r²SCAN gives Cu2ZrAl [P63/mmc] a conventional cell volume of 122.1 Å³, a number of atoms in the cell of 8 and a volume per atom of 15.26 Å³.